Simulation summary

Task: estimate the r2SCAN+rVV10 result for AlCu2La2 in P4/mbm.
Answer: total magnetic moment 0.00 μB per formula unit